Formula  Symmetry  Method  Remark  Result
nickel gold arsenide (NiAu2As2)  P21/c  r²SCAN+rVV10  -  unit cell volume 507.3 Å³; number of atoms in the cell 30
Hg2Mg3S4Se  I-4m2  PBEsol  -  unit cell volume 486.8 Å³; number of formula units Z 2
calcium palladium silver phosphide (Ca2PdAgP2)  P-6m2  PBEsol  -  unit cell volume 119.1 Å³; number of formula units Z 1
MnCu2Ni intermetallic  P4/mmm  PBEsol  -  unit cell volume (Z = 1) 46.34 Å³; volume per atom 11.58 Å³
LuPd3 intermetallic  Pm-3m  r²SCAN+rVV10  -  unit cell volume 65.94 Å³; number of formula units Z 1; volume per atom 16.49 Å³
B4AsSb3  I-42m  PBEsol  -  unit cell volume (Z = 2) 268.3 Å³
CdGa4Sb4Se  R3m  r²SCAN  -  unit cell volume (hexagonal axes) 865.8 Å³; number of atoms in the cell 30
hafnium niobium nitride (HfNbN2)  P-6m2  SevenNet-l3i5 (machine-learned potential)  -  unit cell volume 45.62 Å³; number of atoms in the cell 4; volume per atom 11.40 Å³
TiTa14W  Cmmm  PBEsol  -  unit cell volume 557.8 Å³; number of formula units Z 2
tin phosphide (Sn3P4)  P-43m  PBEsol  -  unit cell volume 169.4 Å³; number of formula units Z 1
CuSiO3·H2O dioptase  -  vdW-DF2  -  unit cell volume (hexagonal axes) 1539 Å³; number of formula units Z 18
CrFe2 intermetallic  Fmmm  PET-OMat-S (machine-learned potential)  not the ground state  unit cell volume 136.6 Å³; number of atoms in the cell 12